Calculated properties

PBEsol gives MoW$_2$Se$_9$ (space group P$\bar{3}$m1) a unit cell volume (Z = 1) of 350.9 Å³.

MACE-MPA-0 (machine-learned potential) predicts that zinc metagermanate (space group R32) has a cell volume (hexagonal axes, 30 atoms) of 307.3 Å³.

r2SCAN predicts that AlNi$_2$Ba (space group Cmme) has a conventional cell volume (160 atoms) of 3906 Å³.

BEEF-vdW gives Hf2OF5 (space group Immm) a volume of the conventional unit cell (16 atoms) of 283.6 Å³.

PET-OMAD-S (machine-learned potential) gives AlIrLa (space group Pnma) a unit cell volume (Z = 4) of 246.0 Å³.

HSE06 gives Ga$_4$SiO$_8$ (space group C2/m) a unit cell volume (26 atoms) of 272.0 Å³.

LDA gives CuBaP (space group P6$_3$/mmc) a unit-cell volume of 131.6 Å³ and a number of formula units Z of 2.

SOGGA11 predicts that vacancy-ordered double perovskite Rb2PtCl6 (space group Fm-3m) has a conventional cell volume (Z = 4) of 1334 Å³.

LAK gives HfN (space group P63/mmc) a unit cell volume of 47.11 Å³ and a number of atoms in the cell of 4.

r2SCAN predicts that In$_6$Cu$_6$Sc (space group Immm) has a cell volume V (Z = 2) of 442.5 Å³ and a volume per atom of 17.02 Å³.

PET-OMat-S (machine-learned potential) gives PtTa$_2$SiGe (space group I4/m) a cell volume of 633.9 Å³ and a number of atoms in the cell of 40.

PBEsol gives WNi2Al (space group P63/mmc) a volume of the conventional unit cell of 101.6 Å³ and a number of formula units Z of 2.